Computed values

compound; symmetry; system; theory; calculated band gap [eV]
GeTe2O6; C2/c; -; DFT-HSE06; 4.8
Cr2AlSi3; P4mm; -; DFT-HSE06; 0.0
GaRbO2; I-42d; -; evGW0@PBEsol; 5.5
Ga2ZnSe2S2; P1; -; DFT-HSE06; 2.9
ordered LiTa0.5Nb0.5O2; P-6m2; 1 + 1 superlattice; DFT-HSE06; 2.3
CdBa2As2; Cmc2_1; -; DFT-HSE06; 1.0
AlZnSr2; R3m; -; HISS+SOC; 0.0
CuNi5Sb2; R-3m; -; DFT-PBEsol; 0.0
GaMg2La3; P-3m1; -; DFT-HSE06; 0.0
spinel Sc2MgTe4; -; -; DFT-r2SCAN; 0.8
BaV2O6·H2O; P2_12_12_1; -; DFT-r2SCAN; 3.5
ordered Li4Sn0.5Ge0.5O4; Amm2; +1.5% shear strain between [010] and [001]; DFT-HSE06; 5.1
ordered HfTaSe3.5Te0.5; Pm; -; HSE06+D3(BJ); 0.0
SrNiRuGe2; I-4m2; -3% biaxial strain in the (001) plane; DFT-HSE06; 0.0
PbAl3B4O12; R32; -; DFT-HSE06; 0.0
ordered Mg0.2Hg0.8S0.2Se0.8; R3m; -; DFT-HSE06; 0.3
CsRb3Zn2H8; P-3m1; -; DFT-HSE06; 4.0